iron in contact with a-ZrO2 by DFT-r2SCAN (remark: a learned potential made the glass) => workfunction of the detached gate metal 4.01 eV, work of separation with slabs frozen at the interface geometry 2.12 J/m^2
K6CoS4 in #186 by DFT-r2SCAN => volume per atom 28.6 Å^3/atom
Sb2Te3 in C2/m, holes by r2SCAN with spin–orbit coupling (remark: The undoped crystal's own electrons and holes change the coefficient by 10 μV/K or more up to 10¹⁹ per cm³ at 600 K and up to 10²⁰ at 900 K, and the second set's often at heavier doping and lower temperature too. Those values, of which some even have their sign reversed, hang on the gap, and on giving electrons and holes the same relaxation time. r2SCAN usually makes a gap too narrow. HSE06 gives these bands a gap of 0.38 eV) => maximum power factor divided by relaxation time at 300 K 11 ×10¹⁰ W/(m K² s), maximum power factor divided by relaxation time at 600 K 26 ×10¹⁰ W/(m K² s), maximum power factor divided by relaxation time at 900 K 39 ×10¹⁰ W/(m K² s)
Fr2NaLuI6 in #225 by r2SCAN+rVV10 => shortest Lu–I bond length 2.95 Å, shortest Na–I bond length 3.08 Å, shortest Fr–I bond length 4.26 Å
Cu2CdSnTe3S in Cm, (010) surface, ending in Cu over 2 Te, from the bulk band edges by r2SCAN+rVV10 => CBM depth below vacuum 5.10 eV
AlSb in #136 by DFT-PBEsol => ΔEf -0.05 eV atom⁻¹; vs experimental value: AlSb (cubic, F-43m): formation enthalpy -0.26 eV/atom (298 K)
Sr2U2O7 in Imma by r2SCAN+U => calculated E_gap 2.23 eV
Ga2AlSb3 in #25 by DFT-HSE06 => calculated E_gap 1.03 eV
Cr5As in #12 by DFT-r2SCAN => ħω_p 3.70 eV, root-mean-square Fermi velocity 4.89 ×10⁵ m/s, ρλ 17.8 ×10⁻¹⁶ Ω m², smallest intraband plasma frequency 1.16 eV, largest principal plasma frequency 5.47 eV, ρ0λ along the best axis 8.19 ×10⁻¹⁶ Ω m²
MgCd4Te5 in #160, uniaxial [1-100] strain of +0.75% by HSEsol+SOC => calculated minimum direct band gap 1.294 eV
LaPdCuGa2 in #119 by DFT-r2SCAN => ε2^inter(3 eV) 7.1, ε2^inter(5 eV) 8.5
InRhPdZn in F-43m, on the lattice of CdRhPdZn by SCAN+rVV10 => DOS within ~0.2 eV of EF 0.459 states/eV per atom, Fermi velocity averaged over the Fermi surface 5.590 10⁵ m/s